Calculated properties

formula & space group & method & remark & result \\
\hline
antifluorite Mg$_2$Si & - & r2SCAN+rVV10 & - & total magnetic moment 0.00 μB per formula unit \\
Ni$_7$Li & Fm$\bar{3}$m, No. 225 & AM05 & - & net moment 3.73 μB/formula unit \\
Ni$_4$Pd$_3$Fe & I4/mmm, No. 139 & PBEsol & another spin order may be lower & total magnetic moment 6.43 μB/formula unit \\
Hf3Os & Pm-3m & PBE & - & net moment per formula unit 0.00 μB \\
Rb2MoSCl4 & No. 12 & r2SCAN+U+rVV10 & the magnetic order is undecided & magnetic moment 0.00 μB/formula unit \\
Ir$_{20}$Y$_{23}$ & P$\bar{3}$m1, No. 164 & r2SCAN & - & net magnetic moment 0.00 μB per formula unit \\
CuZn2As2O8 & P-1 & PBE+D3(BJ) & other calculations of this phase find no net moment & net magnetic moment 1.00 μB per formula unit \\
MnPdGa2 & P4/mmm & LDA & other calculations of this phase find no net moment & magnetic moment 2.02 μB/formula unit \\
CoGdH$_3$ & Cmcm, No. 63 & r2SCAN & - & total magnetic moment per formula unit 0.00 μB \\
AlIn$_3$N$_4$ & I$\bar{4}$2m, No. 121 & r2SCAN+rVV10 & - & total magnetic moment 0.00 μB/formula unit \\
Ni$_2$CoFe$_6$Mn$_6$ & Cm, No. 8 & optPBE-vdW & doubtful; another spin order may be lower & magnetic moment 1.25 μB per formula unit \\
CuPt$_4$Mn & P2$_1$/m, No. 11 & r2SCAN & - & net magnetic moment 0.00 μB per formula unit \\